Sc3AgAl2 (P4/mmm, no. 123)
functional: r2SCAN meta-GGA
unit cell volume (Z = 1): 117.4 Å³

DySnF7 (P2_1, no. 4)
functional: r2SCAN meta-GGA
unit-cell volume (18 atoms): 266.8 Å³